Calculated properties

a-O60Y40, Ag_i, average over sites by HSE (remark: this method missed its lab check; a learned potential made the glass; only 2 of 5 sites gave a value) -> vertical transition level (+1 → 0) relative to the valence band maximum 5.20 eV, Ec − E_vert(+1→0) 0.00 eV